DFT results

GdYIr3Ga (R3m) by DFT (PBEsol) => M_tot 7.02 μB per formula unit